Within DFT (r2SCAN), the (010) surface of ScRu3Al2 (Cmmm) is found to have an adsorption energy of intact N₂ (r²SCAN) of -1.53 eV. Within DFT (r2SCAN), the (0001) surface of Ba2CuZn (P63/mmc) is found to have an adsorption energy of intact N₂ (r²SCAN) of -0.48 eV. A (211)-oriented surface of Hg₂Na₅ (Ibam, orthorhombic) was studied in DFT (r2SCAN), where its adsorption energy of intact N₂ (r²SCAN) equals -0.07 eV.